{"compound": "B₆Fe₄O₁₃", "space_group": "I4̄2m", "system": "element: Fe", "method": "r2SCAN+U (U by linear response)", "r2SCAN+U band gap (own U, no V) [eV]": 4.26}